formula	symmetry	theory	result
Gd<sub>4</sub>C<sub>2</sub>Br<sub>3</sub>	Pnma	r2SCAN	4p-projected electron count per Br site in the occupied bands 5.3; Br 4p-band center vs. E<sub>F</sub> (occupied states) -5.28 eV
VO(SO4)·5H2O	Pmn21	r²SCAN+U+rVV10	2p-projected electron count per O site in the occupied bands 4.9; O 2p-band center vs. VBM (occupied states) -4.18 eV
LaNiRhSi<sub>2</sub>	P4/nmm	r2SCAN	4d-projected electron count per Rh site in the occupied bands 8.3; Rh 4d-band center vs. E<sub>F</sub> (occupied states) -3.18 eV; 3p-projected electron count per Si site in the occupied bands 2.8; Si 3p-band center vs. E<sub>F</sub> (occupied states) -3.45 eV
pseudobrookite-type Ga<sub>2</sub>TiO<sub>5</sub>	-	r2SCAN	4s-projected electron count per Ga site in the occupied bands 0.5; Ga 4s-band center vs. VBM (occupied states) -5.56 eV; 4p-projected electron count per Ga site in the occupied bands 0.7; Ga 4p-band center vs. VBM (occupied states) -3.48 eV; 3d-projected electron count per Ti site in the occupied bands 1.9; Ti 3d-band center vs. VBM (occupied states) -2.97 eV
HfZr<sub>2</sub>Fe<sub>4</sub>As<sub>4</sub>	Pm	r2SCAN	4s-projected electron count per As site in the occupied bands 1.5; As 4s-band center vs. E<sub>F</sub> (occupied states) -12.16 eV; 4p-projected electron count per As site in the occupied bands 3.8; As 4p-band center vs. E<sub>F</sub> (occupied states) -4.29 eV
SrAg<sub>2</sub>InGa	Imm2	r2SCAN	4d-projected electron count per Ag site in the occupied bands 9.8; Ag 4d-band center vs. E<sub>F</sub> (occupied states) -5.06 eV; 5s-projected electron count per In site in the occupied bands 1.3; In 5s-band center vs. E<sub>F</sub> (occupied states) -5.65 eV; 5p-projected electron count per In site in the occupied bands 2.6; In 5p-band center vs. E<sub>F</sub> (occupied states) -2.59 eV
TaCo<sub>2</sub>B<sub>2</sub>	P2<sub>1</sub>/m	r2SCAN	5d-projected electron count per Ta site in the occupied bands 3.9; Ta 5d-band center vs. E<sub>F</sub> (occupied states) -3.32 eV; 3d-projected electron count per Co site in the occupied bands 7.8; Co 3d-band center vs. E<sub>F</sub> (occupied states) -2.35 eV; 2p-projected electron count per B site in the occupied bands 2.7; B 2p-band center vs. E<sub>F</sub> (occupied states) -4.56 eV
BiCoRhO<sub>6</sub>	P312	r²SCAN+U	4d-projected electron count per Rh site in the occupied bands 6.8; Rh 4d-band center vs. E<sub>F</sub> (occupied states) -3.95 eV; 2p-projected electron count per O site in the occupied bands 4.8; O 2p-band center vs. E<sub>F</sub> (occupied states) -3.74 eV
SrPd6Bi4	P-6m2	r2SCAN	4d-projected electron count per Pd site in the occupied bands 9.4; Pd 4d-band center vs. E<sub>F</sub> (occupied states) -2.91 eV; 6s-projected electron count per Bi site in the occupied bands 1.7; Bi 6s-band center vs. E<sub>F</sub> (occupied states) -11.44 eV; 6p-projected electron count per Bi site in the occupied bands 3.4; Bi 6p-band center vs. E<sub>F</sub> (occupied states) -3.48 eV
Ag4SF2	P21/m	r2SCAN	4d-projected electron count per Ag site in the occupied bands 9.8; Ag 4d-band center vs. E<sub>F</sub> (occupied states) -3.22 eV; 3p-projected electron count per S site in the occupied bands 4.9; S 3p-band center vs. E<sub>F</sub> (occupied states) -3.25 eV; 2p-projected electron count per F site in the occupied bands 5.7; F 2p-band center vs. E<sub>F</sub> (occupied states) -4.55 eV
Rb<sub>5</sub>PdAs<sub>2</sub>	P6<sub>3</sub>/mmc	r²SCAN+rVV10	4p-projected electron count per Rb site in the occupied bands 6.0; Rb 4p-band center vs. E<sub>F</sub> (occupied states) -12.63 eV; 4d-projected electron count per Pd site in the occupied bands 9.4; Pd 4d-band center vs. E<sub>F</sub> (occupied states) -2.29 eV; 4s-projected electron count per As site in the occupied bands 1.8; As 4s-band center vs. E<sub>F</sub> (occupied states) -9.61 eV
Y<sub>8</sub>C<sub>4</sub>Bi	C2/m	r2SCAN	4d-projected electron count per Y site in the occupied bands 1.9; 2p-projected electron count per C site in the occupied bands 3.4; C 2p-band center vs. E<sub>F</sub> (occupied states) -1.95 eV; 6s-projected electron count per Bi site in the occupied bands 1.8; Bi 6s-band center vs. E<sub>F</sub> (occupied states) -11.10 eV; 6p-projected electron count per Bi site in the occupied bands 3.8
CuC<sub>6</sub>H<sub>8</sub>O<sub>4</sub>·2H<sub>2</sub>O	P-1	r²SCAN+rVV10	3d-projected electron count per Cu site in the occupied bands 9.2; Cu 3d-band center vs. VBM (occupied states) -1.97 eV; 1s-projected electron count per H site in the occupied bands 0.6; H 1s-band center vs. VBM (occupied states) -5.45 eV; 2p-projected electron count per C site in the occupied bands 2.7; C 2p-band center vs. VBM (occupied states) -4.80 eV
Ba<sub>2</sub>AgZnSn<sub>2</sub>	P-6m2	r2SCAN	5p-projected electron count per Ba site in the occupied bands 6.0; Ba 5p-band center vs. E<sub>F</sub> (occupied states) -13.59 eV; 4d-projected electron count per Ag site in the occupied bands 9.8; Ag 4d-band center vs. E<sub>F</sub> (occupied states) -4.67 eV; 3d-projected electron count per Zn site in the occupied bands 10; Zn 3d-band center vs. E<sub>F</sub> (occupied states) -7.18 eV
Cu<sub>2</sub>Au<sub>8</sub>Zn	C2/m	r2SCAN	3d-projected electron count per Cu site in the occupied bands 9.8; Cu 3d-band center vs. E<sub>F</sub> (occupied states) -2.39 eV; 5d-projected electron count per Au site in the occupied bands 9.8; Au 5d-band center vs. E<sub>F</sub> (occupied states) -4.57 eV; 3d-projected electron count per Zn site in the occupied bands 10; Zn 3d-band center vs. E<sub>F</sub> (occupied states) -7.75 eV
Cs3LaP2S8	P21	r²SCAN+rVV10	3p-projected electron count per S site in the occupied bands 4.7; S 3p-band center vs. VBM (occupied states) -2.12 eV
Ba2In5Ga3	P-4m2	r2SCAN	4s-projected electron count per Ga site in the occupied bands 1.2; Ga 4s-band center vs. E<sub>F</sub> (occupied states) -6.34 eV; 4p-projected electron count per Ga site in the occupied bands 2.3; Ga 4p-band center vs. E<sub>F</sub> (occupied states) -3.01 eV
La<sub>2</sub>Pt<sub>5</sub>Ga<sub>3</sub>	Ibam	r2SCAN	4s-projected electron count per Ga site in the occupied bands 1.2; Ga 4s-band center vs. E<sub>F</sub> (occupied states) -6.97 eV; 4p-projected electron count per Ga site in the occupied bands 2.1; Ga 4p-band center vs. E<sub>F</sub> (occupied states) -3.54 eV
La<sub>5</sub>PdZn<sub>4</sub>	P4/mmm	r2SCAN	3d-projected electron count per Zn site in the occupied bands 9.9; Zn 3d-band center vs. E<sub>F</sub> (occupied states) -7.17 eV
Ni12AlGe3	P4/mmm	r2SCAN	4p-projected electron count per Ge site in the occupied bands 3.0; Ge 4p-band center vs. E<sub>F</sub> (occupied states) -4.97 eV
C<sub>11</sub>H<sub>9</sub>BrN<sub>2</sub>O<sub>2</sub>	P-1	r²SCAN+rVV10	2p-projected electron count per N site in the occupied bands 3.6; N 2p-band center vs. VBM (occupied states) -4.60 eV; 4p-projected electron count per Br site in the occupied bands 5.0; Br 4p-band center vs. VBM (occupied states) -2.48 eV
WFe<sub>5</sub>Ir<sub>6</sub>	Immm	r2SCAN	5d-projected electron count per W site in the occupied bands 4.9; W 5d-band center vs. E<sub>F</sub> (occupied states) -3.77 eV; 3d-projected electron count per Fe site in the occupied bands 6.5; Fe 3d-band center vs. E<sub>F</sub> (occupied states) -3.57 eV; 5d-projected electron count per Ir site in the occupied bands 8.0; Ir 5d-band center vs. E<sub>F</sub> (occupied states) -3.45 eV
PaTeClO6	Imma	r2SCAN	5p-projected electron count per Te site in the occupied bands 1.2; Te 5p-band center vs. VBM (occupied states) -5.65 eV; 3p-projected electron count per Cl site in the occupied bands 4.7; Cl 3p-band center vs. VBM (occupied states) -2.21 eV; 2p-projected electron count per O site in the occupied bands 4.7; O 2p-band center vs. VBM (occupied states) -2.66 eV
Ba<sub>2</sub>ScWO<sub>6</sub>	R-3m	r²SCAN+U	5p-projected electron count per Ba site in the occupied bands 5.9; Ba 5p-band center vs. VBM (occupied states) -12.69 eV; 3d-projected electron count per Sc site in the occupied bands 1.2; Sc 3d-band center vs. VBM (occupied states) -4.74 eV; 5d-projected electron count per W site in the occupied bands 3.2; W 5d-band center vs. VBM (occupied states) -5.42 eV
ZrCu4Si2	P42/mnm	r2SCAN	4d-projected electron count per Zr site in the occupied bands 3.3; Zr 4d-band center vs. E<sub>F</sub> (occupied states) -2.45 eV; 3d-projected electron count per Cu site in the occupied bands 9.7; Cu 3d-band center vs. E<sub>F</sub> (occupied states) -3.80 eV; 3p-projected electron count per Si site in the occupied bands 3.4; Si 3p-band center vs. E<sub>F</sub> (occupied states) -3.91 eV
Mn3GeS7	P1	r²SCAN+rVV10	3d-projected electron count per Mn site in the occupied bands 5.3; Mn 3d-band center vs. VBM (occupied states) -3.32 eV; 4s-projected electron count per Ge site in the occupied bands 1.2; Ge 4s-band center vs. VBM (occupied states) -10.12 eV; 4p-projected electron count per Ge site in the occupied bands 2.2; 3p-projected electron count per S site in the occupied bands 4.6
MgBe2P2	P-3m1	r2SCAN	3p-projected electron count per P site in the occupied bands 4.1; P 3p-band center vs. VBM (occupied states) -3.43 eV
LaInO<sub>3</sub>	Imma	r2SCAN	5d-projected electron count per La site in the occupied bands 1.2; La 5d-band center vs. VBM (occupied states) -2.23 eV; 4f-projected electron count per La site in the occupied bands 0.2; La 4f-band center vs. VBM (occupied states) -1.50 eV; 5s-projected electron count per In site in the occupied bands 0.5; In 5s-band center vs. VBM (occupied states) -4.89 eV
La<sub>3</sub>Ni<sub>2</sub>Cu<sub>9</sub>	Immm	r2SCAN	5d-projected electron count per La site in the occupied bands 2.6; La 5d-band center vs. E<sub>F</sub> (occupied states) -2.64 eV; 4f-projected electron count per La site in the occupied bands 0.2; La 4f-band center vs. E<sub>F</sub> (occupied states) -2.10 eV; 3d-projected electron count per Ni site in the occupied bands 8.9; Ni 3d-band center vs. E<sub>F</sub> (occupied states) -1.51 eV
YCuO<sub>3</sub>	Pbcm	r2SCAN	4d-projected electron count per Y site in the occupied bands 1.1; Y 4d-band center vs. VBM (occupied states) -2.80 eV; 3d-projected electron count per Cu site in the occupied bands 9.0; Cu 3d-band center vs. VBM (occupied states) -3.00 eV; 2p-projected electron count per O site in the occupied bands 4.9; O 2p-band center vs. VBM (occupied states) -2.33 eV
Fr<sub>2</sub>VI<sub>6</sub>	R-3m	r²SCAN+U+rVV10	3d-projected electron count per V site in the occupied bands 3.5; V 3d-band center vs. E<sub>F</sub> (occupied states) -1.49 eV; 5p-projected electron count per I site in the occupied bands 5.4; I 5p-band center vs. E<sub>F</sub> (occupied states) -1.36 eV
CaY2SnN	P4/mmm	r2SCAN	4d-projected electron count per Y site in the occupied bands 2.0; Y 4d-band center vs. E<sub>F</sub> (occupied states) -2.73 eV; 5s-projected electron count per Sn site in the occupied bands 1.4; Sn 5s-band center vs. E<sub>F</sub> (occupied states) -7.99 eV; 5p-projected electron count per Sn site in the occupied bands 3.5; Sn 5p-band center vs. E<sub>F</sub> (occupied states) -2.58 eV